HSE predicts that tetragonal RuNiCu$_3$Al$_5$ (P4mm) has a computed energy gap of 0.0 eV.
GGA-PBEsol predicts that orthorhombic MnPdP (Pmmn) (moments alternating up-down-up-down) has a maximum site-projected spin moment of 0.001 μB, an energy difference ΔE with respect to the FM-initialised solution of 238.5 meV per Mn atom and a density of states within about 0.4 eV of the Fermi energy of 1.282 states/eV per atom.
r²SCAN gives tetragonal Pd$_5$AlSn (P4/mmm) a ħω_p of 5.14 eV, an rms Fermi velocity ⟨v_F²⟩^(1/2) of 8.01 ×10⁵ m/s, a ρ·λ of 15.8 ×10⁻¹⁶ Ω m², a minimum plasma frequency of 4.88 eV, a maximum Drude plasma frequency of 5.62 eV and a ρλ along the most favorable axis of 13.5 ×10⁻¹⁶ Ω m².
r²SCAN gives tetragonal NbPt$_{12}$Sn$_3$ (P4/mmm) a ρλ figure of merit along the worst transport axis of 63.9 ×10⁻¹⁶ Ω m².
r2SCAN+rVV10 gives rhombohedral Sr$_3$La$_3$MgTe$_8$ (R$\bar{3}$m) a PDOS(E$_F$) of strontium 4d orbitals per eV per atom of Sr of 0.34, a PDOS(E$_F$) of lanthanum 5d orbitals per eV per atom of La of 0.84, a PDOS(E$_F$) of lanthanum 4f orbitals per eV per atom of La of 0.066, a PDOS(E$_F$) of tellurium 5s orbitals per eV per atom of Te of 0.001 and a PDOS(E$_F$) of tellurium 5p orbitals per eV per atom of Te of 0.027.
r²SCAN gives orthorhombic Ba$_4$Cu$_3$Al (Pmm2) a CIELAB lightness L* of 78, an a* value of -3, a b* value of 10 and a C* (CIELAB color) of 10.
r²SCAN predicts that H-phase Ti$_2$AlN(0001) has a γ$_{surf}$ of 2.4 J/m².
r²SCAN gives trigonal Sr$_2$MgSn$_6$ (P$\bar{3}$m1) a real part of the dielectric function at 633 nm of -4.1 and an imaginary part of the relative permittivity at 633 nm of 21.
r2SCAN with HSE06 band edges gives a lithium dopant on a magnesium site in orthorhombic Mg$_2$VN$_3$ (Cmc2$_1$) (optimal growth conditions for forming the defect) (remark: further charges may be stable) a formation energy in the 0 charge state with the Fermi level at the valence band maximum of 2.53 eV and a formation energy in the -1 charge state with the Fermi level at the valence band maximum of 2.97 eV.
r2SCAN+rVV10 predicts that triclinic Pt$_2$VS$_6$ (P$\bar{1}$) (at T = 300 K) has a median MFP of heat-carrying phonons of 28 nm, a median group speed of heat-conducting phonon modes of 2.2 km/s and a median phonon lifetime (heat-carrying modes) of 11 ps.
MACE-MPA-0 (machine-learned potential) predicts that orthorhombic Zr$_2$Hf$_2$CoIrSi$_4$ (C222) has a wavenumber of the lowest-lying optical phonon at the Brillouin zone centre (negative if imaginary) of 56.40 cm⁻¹.
HSE gives monoclinic Cs$_5$TlCl$_6$ (C2/m) a computed E$_g$ (direct) of 5.68 eV, a computed E$_g$ (with SOC) of 5.23 eV and a computed minimum direct band gap with spin-orbit coupling of 5.23 eV.